Crystal, Space group, Method, Average volume per atom [Å^3/atom]
KSbBr₄, No. 15, r²SCAN+rVV10, 37.4